{"compound": "Rb2SbB3O8", "space_group": "No. 14", "system": "Be_{B} center, site multiplicity 4, Wyckoff letter e, coordinates 0.1 0.17 0.71", "method": "HSE06", "E(0/−) - E_VBM [eV]": 1.52, "E_CBM - E(0/−) [eV]": 4.15}
{"compound": "Y5Ru4Pt", "space_group": "P4/mmm", "method": "r2SCAN", "Y 4d projected DOS at the Fermi level (states/eV per Y atom)": 0.36, "Ru 4d projected DOS at the Fermi level (states/eV per Ru atom)": 0.46, "Pt 5d projected DOS at the Fermi level (states/eV per Pt atom)": 0.11}